Computed values

hexagonal Ga₂AuCuO₄ [P6̄m2]
functional: r2SCAN
ab-plane hole mass: 0.49 m_0
effective hole mass along the crystallographic c axis: 29 m_0